Computed values

Ca2 Cu5 Zn5 [Pmmm, No. 47]
functional: r2SCAN
number of electrons in occupied 3d states per Cu atom: 9.8
occupied Cu 3d band centre relative to EF: -3.18 eV
number of electrons in occupied 3d states per Zn atom: 10
occupied Zn 3d band centre relative to EF: -7.55 eV

Co1 P1 Rh1 [Pnma, No. 62]
functional: r2SCAN
ħω_p: 2.88 eV
root-mean-square Fermi velocity: 2.56 ×10⁵ m/s
bulk resistivity × electron mean free path: 17.9 ×10⁻¹⁶ Ω m²
ωp,min: 2.69 eV
maximum Drude plasma frequency: 3.09 eV
ρλ along the most favorable axis: 15.2 ×10⁻¹⁶ Ω m²

tetragonal TaP(001)/tetragonal CdZnTe2(100) [zincblende (110)] interface
functional: r²SCAN+rVV10
shortest distance across the interface: 2.82 angstrom

MgGeP2 [I-42d], Mg 2p3/2 core level
functional: HSE06
binding energy with respect to the top of the valence band: 48.93 eV

Ca2 Ga2 Rh5 Sb1 [P4/mbm, No. 127]
functional: r2SCAN
reflectance at a wavelength of 450 nm: 42 %
reflectance at a wavelength of 550 nm: 53 %
reflectance at a wavelength of 633 nm: 59 %
reflectance at a wavelength of 650 nm: 60 %

Fe2 O7 P1 V1 [Cm, No. 8]
functional: r²SCAN+U
Curie temp.: 13 K
T_ord (mean field): 24 K
Curie–Weiss θ: 24 K
magnon bandwidth W: 6.3 meV
spin stiffness D: 3.8 meV Å²
exchange stiffness constant: 0.10 pJ/m

O1 Zr2 [P4_2/mnm, No. 136]
functional: r2SCAN
resistivity–mean free path product along the worst axis: 15.1 ×10⁻¹⁶ Ω m²

Ru1 Zn6 [Fm-3m, No. 225]
functional: r2SCAN
average volume per atom: 14.9 Å³ per atom

TaV2W3C3 [P3m1]
functional: AM05
remark: doubtful: it includes the strain energy of another functional's geometry
E_form: -0.36 eV atom⁻¹

MgMoO4·H2O [P-1, No. 2], Ce_Mg
functional: r²SCAN with HSE06 band edges
remark: further charges may be stable
unpaired electron number in the q = +2 state: 0.00
unpaired electron number in the q = +1 state: 1
unpaired electron number in the q = 0 state: 2
unpaired electron number in the q = -1 state: 3

Br5 C1 K2 O1 Os1 [Pnma, No. 62], (001) surface plane, top layer O, then Br, C, Br, Br and 2 K, from the bulk band edges
functional: r²SCAN+rVV10
surface ionisation energy: 6.47 eV

Ge1 Mn1 O4 [Cmmm, No. 65]
functional: r²SCAN+U
vibrational free energy F_vib at T = 50 K: 83 meV/atom
vibrational free energy F_vib at T = 100 K: 83 meV/atom
vibrational free energy F_vib at T = 200 K: 78 meV/atom
vibrational free energy F_vib at T = 298 K: 68 meV/atom
vibrational free energy F_vib at T = 600 K: 2 meV/atom
vibrational free energy F_vib at T = 1000 K: -137 meV/atom

SrZn2WN4 [I-42m]
functional: r²SCAN + SOC
valence-band spin-splitting energy: 0.00 meV
valence-band spin-splitting coefficient α: 0.06 eV Å
conduction band spin-splitting energy: 0.00 meV

monoclinic HfTe3(10-1)/orthorhombic HfGeTe4(010) interface
functional: r²SCAN+rVV10
shortest distance across the interface: 3.11 angstrom
interface dipole: 0.23 eV

Zr0.48Al0.31Hf0.21OxNy glass (N/(N+O) = 0.29)
functional: r²SCAN+rVV10
remark: a learned potential made the glass; this method failed its lab check; its conductivities tend to be low
κAF(300 K): 0.950 W/(m K)
thermal diffusivity D at T = 300 K: 0.384 mm²/s

cadmium telluride, Vac_Cd-P_Te complex
functional: HSE06
remark: P_Te–v_Cd(+3) can rearrange into a lower defect; P_Te–v_Cd can rearrange into a lower defect; shallow levels aren't counted
highest stable charge state: 3 e

Au1 La2 Pt3 Sn4 [P-4m2, No. 115]
functional: r2SCAN
number of electrons in occupied 5d states per Au atom: 9.6
occupied Au 5d band centre relative to EF: -5.10 eV
number of electrons in occupied 5s states per Sn atom: 1.4
occupied Sn 5s band centre relative to EF: -7.95 eV
number of electrons in occupied 5p states per Sn atom: 2.8
occupied Sn 5p band centre relative to EF: -3.39 eV

Ce1 Mg1 Pt1 [P-62m, No. 189]
functional: r2SCAN
volume-normalised absorption cross-section of a small spherical particle in water over 400–700 nm: 23 μm²/μm³
volume-normalised absorption cross-section of a small spherical particle in water over 700–1350 nm: 5.9 μm²/μm³

Pnma Co2Si(101) on Pnma Sr2Si(001)
functional: r²SCAN+rVV10
remark: this method failed a lab check: work of separation
ideal work of separation (W_sep): 2.42 J/m^2

CH3KO4S [P2_1/c, No. 14]
functional: r²SCAN+rVV10
remark: without LO-TO splitting
highest optical phonon frequency at Γ: 3159 cm-1

Ba1 Gd2 S3 [C2/m, No. 12], same cell size and shape as BaGd2Se3
functional: r2SCAN
D(E) averaged from about 0.4 eV below to about 0.4 eV above EF: 0.721 states/eV per atom
maximum atom-resolved spin moment: 7.109 μB

Au2 Ga1 Pd3 [Cmmm, No. 65]
functional: r2SCAN
number of electrons in occupied 4p states per Ga atom: 2.1
occupied Ga 4p band centre relative to EF: -4.27 eV

Bi4 Pd15 Sb1 [P4/mmm, No. 123]
functional: r2SCAN
bare Drude plasma energy: 4.10 eV
lowest of the three principal unscreened plasma energies: 3.74 eV
lowest-energy plasmon: 20.35 eV
LSPR quality factor −ε′/ε″ (λ = 633 nm): 0.20
absorptance averaged over the solar spectrum in the opaque limit: 39 %
light transmittance τv of a 10 nm layer: 15 %

As2 Rb8 Te1 [Immm, No. 71]
functional: r²SCAN + SOC
valence-band spin-splitting energy: 0.00 meV
valence-band spin-splitting coefficient α: 0.00 eV Å
conduction band spin-splitting energy: 0.00 meV
spin-splitting strength α in the conduction band: 0.00 eV Å

Sr2BiCmO6 [P2_1/c, No. 14]
functional: r2SCAN
energy above the ground-state hull: 0.0 meV/atom
E_coh: 5.23 eV atom⁻¹
D_calc: 7.83 g/cm³
total magnetization: 0.00 μB per formula unit
SOC-corrected formation energy: -2.515 eV atom⁻¹

Rb2Tb2PuS6 [C2/m]
functional: r²SCAN+rVV10
remark: 4f levels left out
energy above the ground-state hull: 24 meV/atom
D_calc: 4.75 g/cm³
μ_net without 4f moments: 0.00 μB per formula unit

Ca2 Pd6 Te1 [C2/m, No. 12]
functional: r2SCAN
density of states at the Fermi energy including spin-orbit interaction: 0.52 per eV per atom

Mo3 Te3 Tl1 [P6_3/m, No. 176], conduction electrons
functional: HSE06 + SOC
S at carrier concentration 1e+18 cm⁻³ and T = 900 K: 1 μV/K
S at carrier concentration 1e+19 cm⁻³ and T = 900 K: 0 μV/K
S at carrier concentration 1e+20 cm⁻³ and T = 900 K: -3 μV/K
S at carrier concentration 1e+21 cm⁻³ and T = 900 K: -26 μV/K

Br8 Cr1 K3 Rb3 [C2/m, No. 12]
functional: r²SCAN+U+rVV10
hole effective mass at 12 degrees from the crystallographic a direction: 14 m₀
b-axis hole effective mass: 34 m₀
mh* (12° from c*): 44 m₀

β-tellurium dioxide [Pbca, No. 61]
functional: r²SCAN+rVV10
second-order elastic constant C44: 19.6 GPa
second-order elastic constant C55: 13.5 GPa
second-order elastic constant C66: 13.7 GPa

Co1 Hf1 Li1 Sn1 [F-43m, No. 216], Sn-119 Mossbauer data
functional: r2SCAN
isomer shift at Sn nuclei (CaSnO3 or SnO2 standard): 1.30 mm/s
electric quadrupole splitting at the tin nucleus: 0.00 mm/s

Au1 Bi6 Pd3 Sb2 [R-3, No. 148]
functional: r²SCAN+rVV10
bulk elastic modulus: 85 GPa